At the r2SCAN+U level, VO (#194) (substrate: TiN(111)) shows a strain at the best simple match to TiN(111) of 1.2 %, a strain at the best match to TiN(111) that keeps its symmetry of 1.2 %, a strain at the best simple match to TiN(111) that keeps its symmetry of 1.2 % and a smallest cell that fits TiN(111) within 2% of 8.00 Å².